## δ-MoN (P63mc)
r2SCAN results
magnetization M: 0.0 Bohr magnetons per atom

## Co3Ni (R-3m)
r2SCAN results
magnetization M: 1.6 Bohr magnetons per atom

## Zn2NiBa16Si29 (Pmm2)
r2SCAN+rVV10 results
magnetization M: 0.0 Bohr magnetons per atom

## SnCoSc (P-62m)
r2SCAN results
magnetization M: 0.0 Bohr magnetons per atom

## Au5Ru3 (P4/mmm)
r2SCAN results
remark: the magnetic order is undecided
magnetization M: 0.2 Bohr magnetons per atom

## CrCuLiF6 (C2/c)
r2SCAN+U results
magnetization M: 0.2 Bohr magnetons per atom

## Fe7Hf4Ge6 (Im-3m)
r2SCAN results
magnetization M: 0.0 Bohr magnetons per atom

## Tc2Mo2Li3NaO12 (Pn-3)
r2SCAN results
magnetization M: 0.0 Bohr magnetons per atom

## AlNi2Co (R-3m)
PBEsol results
magnetization M: 0.6 Bohr magnetons per atom

## RhFe2Li3O6 (C2/m)
r2SCAN+U results
magnetization M: 0.0 Bohr magnetons per atom

## Mn2VS3 (Cmcm)
r2SCAN+rVV10 results
magnetization M: 0.0 Bohr magnetons per atom

## Pd7MnAs2 (I4/mmm)
r2SCAN results
magnetization M: 0.5 Bohr magnetons per atom

## TcMoSc5C7 (Amm2)
PBEsol results
magnetization M: 0.0 Bohr magnetons per atom

## Ta2CoMg2O8 (C2/c)
r2SCAN+U results
magnetization M: 0.2 Bohr magnetons per atom

## CuFeSr2O4 (C2/m)
HSE06 results
magnetization M: 0.0 Bohr magnetons per atom

## Fe3MnAs4 (Pm)
r2SCAN results
magnetization M: 0.1 Bohr magnetons per atom

## SbBr4 (Fd-3m)
r2SCAN+rVV10 results
magnetization M: 0.0 Bohr magnetons per atom

## Ga4Li3AsTe6 (R3)
r2SCAN results
magnetization M: 0.0 Bohr magnetons per atom

## Tl2Cr2TeS6 (C2/m)
r2SCAN results
magnetization M: 0.5 Bohr magnetons per atom

## ScZr4Co5 (P4/mmm)
r2SCAN results
magnetization M: 0.4 Bohr magnetons per atom

## Bi3Au2La5Sb2 (P-3m1)
r2SCAN+rVV10 results
magnetization M: 0.0 Bohr magnetons per atom

## Mo3Ni2O8 (P63mc), biaxially strained by +1% in the (0001) plane
HSE06 results
remark: doubtful: a label or description may not fit the structure that was computed
magnetization M: 0.3 Bohr magnetons per atom

## Fe5Ir3 (P4/mmm)
r2SCAN results
magnetization M: 0.0 Bohr magnetons per atom

## columbite Nb2NiO6
PBE+D3 results
remark: D3 may have made this false; in its own antiferromagnetic order
magnetization M: 0.0 Bohr magnetons per atom